First-principles data

alpha-MoSi$_{2}$ was studied in r2SCAN+rVV10 with HSE06's edges, where its n-type Schottky barrier height on GaN(10−10) (r2SCAN+rVV10 with HSE06 band edges) equals 0.99 eV and its hole Schottky barrier in contact with GaN(10−10) from r2SCAN+rVV10 using HSE06 band edges equals 2.25 eV.